DFT results

cubic At1 H4 N1 (P-43m), (110) facet, 12.3 Å thick by DFT-PBEsol -> surface ionization energy 4.9 eV
monoclinic Al2 As4 Sr3 (C2/c), (001) facet, half a plane of Sr termination above AlAs, from the bulk band edges by DFT-HSE06 -> surface ionization energy 3.8 eV